cubic BaTiO$_3$ (Pm$\bar{3}$m) | SevenNet-l3i5 (machine-learned potential) | volume of the unit cell (5 atoms) 65.69 Å³